First-principles data

## Ru1 Ta1 V1 [I4mm, No. 107]
r2SCAN+SOC results
orbital moments (spins along c, Ta): -0.001 μB
orbital moments (spins along c, V): -0.020 μB
orbital moments (spins along c, Ru): 0.006 μB
orbital moments (spins along a, V): -0.019 μB
orbital moments (spins along a, Ru): 0.008 μB

## La4 Pt1 S7 [C2/m, No. 12]
r2SCAN results
states at Fermi level with spin-orbit coupling: 0.21 per eV per atom
cohesive energy with spin-orbit coupling: 5.49 eV/atom

## Ca1 Cs4 O12 Pu3 [Im$\bar{3}$m, No. 229]
r2SCAN results
net magnetic moment: 0.3 μB/atom

## Eu2Mg3H10 [C2/m]
r2SCAN results
remark: has imaginary modes
most imaginary phonon frequency: -264 cm-1
highest phonon frequency: 1593 cm-1

## B6 Ta2 Yb1 [P6/mmm, No. 191]
r2SCAN results
field gradient Vzz (Ta): 4.49 ×10²¹ V/m²
field gradient's asymmetry (Ta): 0.00
quadrupole coupling size (Ta): 344 MHz
highest NQR line (Ta): 73.8 MHz

## Te1 V2 [P4/nmm, No. 129]
r2SCAN+rVV10 results
plasma frequency: 2.46 eV
rms Fermi velocity: 2.70 ×10⁵ m/s
resistivity times mean free path: 24.2 ×10⁻¹⁶ Ω m²
lowest plasma frequency: 0.60 eV
highest plasma frequency: 2.98 eV
resistivity times mean free path along best axis: 16.7 ×10⁻¹⁶ Ω m²

## Ag2 Ca1 Cl8 Np1 [P2/m, No. 10]
r2SCAN+rVV10 results
energy above hull: 32 meV/atom
cohesive energy: 3.81 eV/atom
density: 4.06 g/cm³
formation energy with spin-orbit coupling: -1.808 eV/atom

## Co1 Pd2 Te2 [Ibam, No. 72]
r2SCAN results
resistivity times mean free path along worst axis: 27.7 ×10⁻¹⁶ Ω m²

## NiTa2O6 [Pbcn]
derived from displacements and Berry phases for the dielectric response (r2SCAN+U) results
mean frequency of the polar vibrations: 244 cm⁻¹

## Co1 Sc4 Zr1 [P4/mmm, No. 123]
r2SCAN results
width of hyperbolic range: 0.00 eV
mean interband ε2 from 800 to 2500 nm: 35

## Ag2 Mg9 Sr1 [I4$_{1}$/amd, No. 141]
r2SCAN results
states at the Fermi level: 0.50 per eV per atom

## Ag4 Ba2 Ga3 Ge1 [P$\bar{4}$m2, No. 115]
r2SCAN results
width of hyperbolic range: 0.00 eV
mean interband ε2 from 800 to 2500 nm: 40

## Au4 In1 Sb2 Sn1 [I4/mmm, No. 139], (100) surface plane, 14.1 Å film
PBEsol results
work function: 4.5 eV

## Au2 Co1 Sc5 [Pbam, No. 55]
r2SCAN results
net magnetic moment: 0.0 μB/atom

## Co1 Pt3 [R$\bar{3}$m, No. 166]
r2SCAN results
states at Fermi level with spin-orbit coupling: 0.92 per eV per atom
cohesive energy with spin-orbit coupling: 5.09 eV/atom

## C2 Sb1 Se1 Ti4 [P$\bar{6}$m2, No. 187]
r2SCAN results
field gradient Vzz (C): 0.22 ×10²¹ V/m²
field gradient's asymmetry (C): 0.00
field gradient Vzz (Sb): -25.9 ×10²¹ V/m²
field gradient's asymmetry (Sb): 0.00
quadrupole coupling size (Sb): 340 MHz
highest NQR line (Sb): 102 MHz

## ordered AlP$_{0.2}$Sb$_{0.8}$ [R3m, No. 160]
HSE03 results
computed band gap: 0.8 eV

## hexagonal YB$_{2}$ (11$\bar{2}$0) deposited on tetragonal Ta$_{2}$B (001)
r2SCAN+rVV10 results
work of separation: 3.56 J/m²
shortest distance across: 2.22 Å
contact potential: -1.99 eV

## C10 Ca3 Y2 [Immm, No. 71]
r2SCAN results
width of the clear window above the lowest plasmon: 1.23 eV
width of the hyperbolic range of photon energy: 0.00 eV
chroma C*: 64
lightness L*: 42
redness a*: 56
yellowness b*: 30

## Ga2 Ir1 Ru1 [Fm$\bar{3}$m, No. 225]
r2SCAN results
remark: metallic, and in good metals electrons carry most of the heat
bulk over shear modulus: 2.13
longitudinal sound speed: 5.43 km/s
transverse sound speed: 2.92 km/s
mean sound speed: 3.26 km/s
Debye temperature: 406 K
minimum lattice thermal conductivity: 1.1 W/(m K)

## Cs2 Po1 Se2 V1 [C2/m, No. 12]
r2SCAN+rVV10 results
field gradient Vzz (V): 6.29 ×10²¹ V/m²
field gradient's asymmetry (V): 0.61
quadrupole coupling size (V): 7.91 MHz
highest NQR line (V): 1.63 MHz
field gradient Vzz (Po): -18.5 ×10²¹ V/m²
field gradient's asymmetry (Po): 0.53

## Al12 Ru4 Y3 [P6$_{3}$/mmc, No. 194]
r2SCAN results
states at the Fermi level per eV per atom of its element (Y 4d): 0.60
states at the Fermi level per eV per atom of its element (Ru 4d): 0.55
states at the Fermi level per eV per atom of its element (Al 3p): 0.23

## Ir1 Ru3 [Pmm2, No. 25]
r2SCAN results
states at Fermi level with spin-orbit coupling: 0.79 per eV per atom
cohesive energy with spin-orbit coupling: 6.22 eV/atom

## C2 Hf2 Zr1 [C2/m, No. 12]
r2SCAN results
shear modulus: 120 GPa
Young's modulus: 293 GPa